{"compound": "AlC2", "space_group": "P6/mmm", "system": "on the lattice of AlB2", "method": "hybrid DFT (HSE06)", "frequency of the lowest Γ-point optical mode (negative values denote imaginary frequencies) [1/cm]": -1224}
{"compound": "La6Sb4O12Se3", "space_group": "Fd-3m", "method": "DFT (r2SCAN)", "E_above_hull [meV atom⁻¹]": 0.0, "cohesive energy per atom [eV per atom]": 5.72, "mass density [g/cc]": 6.26, "DFT+SOC formation energy [eV per atom]": -2.695}
{"compound": "CrO₂F₂ (chromium difluoride dioxide)", "space_group": "P2₁/c, no. 14", "method": "r2SCAN+rVV10", "me* (33° from c*) [mₑ]": 6.2, "conduction-band effective mass at 33° from the a axis [mₑ]": 7.2, "electron effective mass along b [mₑ]": 12}
{"compound": "TiNaSe₂", "space_group": "R-3m, no. 166", "method": "DFT (r2SCAN)", "elastic constant C11 [GPa]": 107, "elastic constant C12 [GPa]": 26.1, "elastic constant C13 [GPa]": 28.9, "elastic constant C33 [GPa]": 85.1, "elastic constant C44 [GPa]": 32.0, "elastic constant C14 [GPa]": 10.8}
{"compound": "Fe₅Mn", "space_group": "Amm2, no. 38", "method": "DFT (r2SCAN)", "local magnetic moment on Mn [μ_B]": 3.54}
{"compound": "RhNbTaTi", "space_group": "F-43m, no. 216", "system": "at the lattice parameters of TiTaMoRh", "method": "DFT (r2SCAN)", "mean NN distance [Å]": 2.727, "average nearest-neighbor distance at the 8-coordinate Nb site [Å]": 2.727}
{"compound": "HgAu₂SiS₂Se₂", "space_group": "Fmm2, no. 42", "method": "mTASK", "remark": "doubtful", "hole effective mass mh* harmonically averaged over directions [mₑ]": 0.172}
{"compound": "Fm-3m Al(100) on P42/nmc ZrO2(001)", "experiment": "Al on ZrO2: Schottky barrier for electrons = 2.7 eV (ALD film on (100) Si, internal photoemission)", "method": "r2SCAN+rVV10 with HSE06 band edges", "remark": "this method failed a lab check: a barrier's change between two metals on one substrate", "barrier height ΦBn [eV]": 0.669, "barrier height ΦBp [eV]": 5.02}
{"compound": "W₂TaCN₂", "space_group": "Amm2, no. 38", "method": "DFT (PBEsol)", "frequency of the lowest Γ-point optical mode (negative values denote imaginary frequencies) [1/cm]": 126.1, "electron-phonon coupling constant λ": 0.591, "electron mean free path (EMFP) at 300 K [nm]": 4.991}
{"compound": "AuNbHf₂", "space_group": "P4/mmm, no. 123", "method": "DFT (r2SCAN)", "reflectance at a wavelength of 450 nm [%]": 48, "reflectance at a wavelength of 550 nm [%]": 52, "reflectance at a wavelength of 633 nm [%]": 56, "reflectance at a wavelength of 650 nm [%]": 56}
{"compound": "HgLiCsTe₂", "space_group": "I-4m2, no. 119", "system": "substitutional N on the Te site, growth conditions most conducive to defect formation", "method": "r2SCAN+rVV10 with HSE06 band edges", "formation energy (charge +1, Fermi level at VBM) [eV]": 4.32, "formation energy (charge 0, Fermi level at VBM) [eV]": 4.12, "formation energy (charge -1, Fermi level at VBM) [eV]": 5.08}
{"compound": "C6H4Cl2N2O", "space_group": "C2/c", "method": "r2SCAN+rVV10", "nearest-neighbour H–N distance [Å]": 1.03, "nearest-neighbour C–H distance [Å]": 1.08, "nearest-neighbour C–O distance [Å]": 1.22, "nearest-neighbour C–N distance [Å]": 1.33, "first-neighbor distance r(C–C) [Å]": 1.38, "nearest-neighbour C–Cl distance [Å]": 1.72}
{"compound": "Cr₃W₂V", "space_group": "P4/mmm, no. 123", "method": "DFT (r2SCAN)", "shear modulus of elasticity [GPa]": 115, "modulus of elasticity [GPa]": 297, "Poisson's ratio (μ)": 0.28, "mass density [g/cc]": 11.9, "hydrostatic bulk modulus [GPa]": 229, "elastic anisotropy index Aᵁ": 0.49}
{"compound": "AlFeNaH₆", "space_group": "P312, no. 149", "method": "DFT (r2SCAN)", "net magnetization [μB/atom]": 0.00}
{"compound": "P3221 SiO2(01-11) on P212121 ZnO2H2(001)", "method": "r2SCAN+rVV10 with HSE06 band edges", "valence band step from the substrate to the film [eV]": -1.14, "conduction band step from the substrate to the film [eV]": 1.80}
{"compound": "cubic diindium trioxide", "system": "vacancy-N pair (Va_O–N_O)", "method": "DFT (r2SCAN)", "remark": "the host may rearrange around N_O–v_O(+4)", "metastable charge-state transition level (+5/+4) referenced to the VBM [eV]": -0.44, "metastable charge-state transition level (+4/+3) referenced to the VBM [eV]": 0.15}